Computed values

Q: What does PBEsol give for Ca₆N₂SbAs [Fm-3m]?
A: The unit cell volume is 865.6 Å³ and the number of atoms in the cell is 40.

Task: estimate the r²SCAN result for LiSn [Fd-3m].
Answer: unit cell volume 369.6 Å³, number of formula units Z 8 and volume per atom 23.10 Å³

Q: What does r2SCAN+rVV10 give for NbSeI₃ [P2/c]?
A: The cell volume V (Z = 4) is 688.4 Å³.

Task: estimate the PET-OMAD-S (machine-learned potential) result for Zr₄CdAlC₂ [P-6m2].
Answer: volume of the conventional unit cell (Z = 1) 139.0 Å³

Task: estimate the PBEsol result for CuAl [P-6m2].
Answer: unit cell volume (2 atoms) 30.85 Å³ and volume per atom 15.43 Å³

Q: What does PBEsol give for CoPd2PtTe6 [R-3]?
A: The volume of the unit cell (hexagonal axes, Z = 3) is 669.2 Å³ and the volume per atom is 22.31 Å³.

Q: What does PBE give for PtNi₃Al₄ [P4/mmm]?
A: The unit cell volume (Z = 1) is 102.2 Å³.

Q: What does PBE+U give for LiMnZrF₇ [Cmcm]?
A: The cell volume V is 591.6 Å³, the number of atoms in the cell is 40 and the volume per atom is 14.79 Å³.

Task: estimate the PBEsol result for GdMnRuGe₂ [I-4m2].
Answer: cell volume (Z = 2) 169.9 Å³

Q: What does vdW-DF3-opt2 give for Y₂Pd₄AlGa₃ [Amm2]?
A: The unit cell volume is 363.2 Å³ and the number of formula units Z is 2.

Task: estimate the r²SCAN result for InGa₄Sb₃As₂ [R3m].
Answer: unit cell volume (hexagonal axes) 829.3 Å³, number of formula units Z 3 and volume per atom 27.64 Å³

Task: estimate the PBEsol result for Sc2Fe3Ir [R-3m].
Answer: unit cell volume (hexagonal axes, Z = 3) 255.2 Å³ and volume per atom 14.18 Å³

Task: estimate the r2SCAN+rVV10 result for C₇H₈Cl₂Pt [C2/c].
Answer: cell volume 1547 Å³ and number of formula units Z 8

Task: estimate the r²SCAN result for KPH₂ [Imm2].
Answer: unit-cell volume 161.6 Å³ and number of formula units Z 2

Task: estimate the r²SCAN result for Mo₂WAl [Fm-3m].
Answer: cell volume V (16 atoms) 246.6 Å³ and volume per atom 15.41 Å³

Q: What does r2SCAN+rVV10 give for In₁₅SnBi₄ [P4/mmm]?
A: The volume of the unit cell (Z = 1) is 545.2 Å³.